compound  space group  system  functional  remark  E_form [eV/atom]
rhombohedral Na₄Sc₃PaSe₈  R3̄m  -  DFT (r2SCAN)  -  -1.75
triclinic CuZnW₂O₈  P1̄  -  r²SCAN+U  -  -1.91
orthorhombic ordered Sc₀.₂₅Al₀.₇₅N  Amm2  -  DFT (r2SCAN)  -  -1.57
orthorhombic VCo  Cmmm  spin polarisation off  DFT (r2SCAN)  -  -0.01
triclinic Fe₉O₁₀  P1̄  -  DFT (PBEsol)  not the ground state  -0.96
Rb3Cl2F  Immm  -  r²SCAN+rVV10  -  -2.44
monoclinic TiMoSi₄  C2/m  -  vdW-DF-C09  doubtful: it includes the strain energy of another functional's geometry  -0.53
hexagonal NbIr₃  P6₃/mmc  -  DFT (r2SCAN)  -  -0.69